Computed values

Calculations on Ca2ZnNBi (space group P21/m) with r2SCAN yield a mean distance from Bi to its 2 nearest neighbours of 2.632 Å.